Computed values

We ran PET-OMAD-S (machine-learned potential) on a neutral In vacancy (14-fold site) in Rh5AuIn4 (space group P4/mmm) (40-atom cell, from the pure elements) and found that its formation energy E_f is 2.89 eV.
We ran r²SCAN+rVV10 on Tl2TeCl6 (space group Fm-3m, no. 225) and found that its first-neighbor distance r(Te–Cl) is 2.54 angstrom and its first-neighbor distance r(Tl–Cl) is 3.54 angstrom.
We ran r2SCAN on NbO(PO4) (niobyl phosphate) (space group Pna21, no. 33) and found that its F_vib(50 K) is 88 meV per atom, its F_vib(100 K) is 87 meV per atom, its F_vib(200 K) is 79 meV per atom, its F_vib(298 K) is 65 meV per atom, its F_vib(600 K) is -11 meV per atom and its F_vib(1000 K) is -164 meV per atom.
When BaAg8As4 (space group I4/m, no. 87) is calculated with r2SCAN, the plasma energy is 2.61 eV, the square root of the mean-square Fermi velocity is 4.40 ×10⁵ m/s, the λ × ρ_0 is 32.8 ×10⁻¹⁶ Ω m², the lowest plasma frequency ω_p is 1.59 eV, the maximum Drude plasma frequency is 3.91 eV and the resistivity–mean free path product along the best axis is 15.0 ×10⁻¹⁶ Ω m².
We ran r2SCAN on ZnGeAsP (space group I212121, no. 24) (at 600 K) and found that its lattice contribution to the thermal conductivity is 10 W m-1 K-1, its phonon thermal conductivity of the isotopically pure crystal is 10 W m-1 K-1, its lattice thermal conductivity κ_L for 100 nm grains is 4.7 W m-1 K-1, its phonon thermal diffusivity is 5.4 mm²/s, its ρc_v is 1.91 MJ/(m³ K) and its heat-capacity-weighted anharmonic phonon linewidth as a percentage of frequency is 1.8.
We ran r2SCAN on RhCu (space group R-3m, no. 166) and found that its density of electronic states at ε_F is 1.13 per eV per atom.
We ran r2SCAN on ScHfFeIr (space group F-43m, no. 216) and found that its ΔH_f is -0.62 eV per atom.
When Y5Ru3 (space group C2/m, no. 12) is calculated with r2SCAN, the mean atoms-in-molecules (AIM) charge on Y is 1.40 e and the mean atoms-in-molecules (AIM) charge on Ru is -2.33 e.
We ran LDA on In2Ge2Ga2TeSe5 (space group Amm2) (remark: doubtful: it includes the strain energy of another functional's geometry) and found that its mixing enthalpy with respect to I4mm InGeGaTe3 and I4mm InGeGaSe3 is -2.305 meV per atom.
We ran PET-OMAD-S+D3(BJ) (machine-learned potential) on Zn2Cd3SSe4 (space group Imm2, no. 44) (-0.75% biaxial strain in the (001) plane) and found that its lowest zone-centre optic mode frequency (negative when imaginary) is 32.97 cm⁻¹.
We ran r2SCAN on Rh6Cu5Sb (space group Cmmm, no. 65) and found that its V_zz(Sb) is -2.79 ×10²¹ V/m², its Sb quadrupolar asymmetry parameter η_Q is 0.52, its magnitude of the Sb quadrupole coupling constant is 36.6 MHz and its highest ν_NQR(Sb) is 10.5 MHz.
When YPd4Ga6 (space group P-6m2) is calculated with r2SCAN, the Y 4d partial density of states at the Fermi level per eV per Y atom is 0.62, the Pd 4d partial density of states at the Fermi level per eV per Pd atom is 0.19, the Ga 4s partial density of states at the Fermi level per eV per Ga atom is 0.072 and the Ga 4p partial density of states at the Fermi level per eV per Ga atom is 0.29.
When Rh_{C} in 4H-silicon carbide (site 2a at 0 0 0.19) is calculated with DD-RSH-CAM, the zero-phonon line (ZPL) for hole capture at q = 0 is 2.61 eV, the Franck–Condon relaxation energy on hole trapping by the 0 charge state is 0.90 eV, the ⟨ħω⟩ (h⁺ capture, initial q = 0) is 51 meV, the classical nonradiative hole-trapping barrier (defect charge 0 before capture) is 0.82 eV, the photoluminescence peak energy for radiative recombination of a valence-band hole with the defect in charge state 0 is 1.71 eV and the PL band width W(300 K) for hole capture by the 0 state is 0.58 eV.
When MgAg2GeO4 (space group I-4, no. 82) is calculated with TASK (remark: doubtful), the harmonic mean of the directional hole effective masses is 2.847 mₑ.
When Heusler TmAu2In (space group Fm-3m, no. 225) is calculated with r2SCAN, the bulk modulus B is 108 GPa.
When Sr2Cu3In (space group Fmmm, no. 69) is calculated with r2SCAN, the density of electronic states at ε_F is 0.58 per eV per atom.
We ran r2SCAN on CaTiTeO6 (space group P-31c) and found that its electron effective mass in the ab plane is 0.91 mₑ and its effective mass of electrons along the crystallographic c axis is 8.8 mₑ.
We ran r²SCAN with HSE06 band edges on N_{O} in tetragonal zircon bismuth orthovanadate (in the growth that favours it most) and found that its E_form at the VBM (q = +1) is 2.81 eV, its E_form at the VBM (q = 0) is 3.53 eV and its E_form at the VBM (q = -1) is 4.71 eV.
We ran r2SCAN on BaPdCuSi (space group R3m, no. 160) (remark: metallic, and in good metals electrons carry most of the heat) and found that its electronic thermal conductivity from the Wiedemann–Franz law at room temperature is 33 W m-1 K-1, its bulk/shear modulus ratio is 2.62, its longitudinal speed of sound is 4.01 km s⁻¹, its shear sound velocity is 2.02 km s⁻¹, its Debye sound velocity v_D is 2.26 km s⁻¹, its Debye temperature is 240 K and its theoretical minimum κ_L is 0.57 W m-1 K-1.
When LaS (100) [Fm-3m] on VN (100) [Fm-3m] is calculated with r²SCAN+rVV10, the ideal work of separation (W_sep) is 1.51 J m⁻², the minimum atom–atom distance between film and substrate is 2.54 angstrom and the ΔΦ (LaS relative to VN) is -1.73 eV.
We ran PBEsol on a neutral Ti vacancy (14-fold site) in Ti3InO (space group Cmcm) (30-atom cell, from the pure elements) and found that its formation energy E_f is 1.90 eV.
When BaInAlTe4 (space group P4/nbm, no. 125) is calculated with r²SCAN+rVV10 and r²SCAN, the Froehlich coupling parameter of the electron polaron is 0.651, the stabilisation energy of the electron polaron is 13 meV, the polaron-renormalized electron effective mass is 0.28 mₑ, the Fröhlich electron-phonon coupling parameter for holes is 1.32, the h⁺ polaron binding energy is 27 meV and the averaged LO-phonon energy E_LO is 20 meV.
When wurtzite-stannite Ag2HgSnS4 is calculated with r²SCAN+rVV10, the mean atomic volume is 24.3 Å³/atom.
We ran r²SCAN+rVV10 on CaLa2SnO (space group P4/mmm, no. 123) and found that its density of electronic states at ε_F is 0.74 per eV per atom.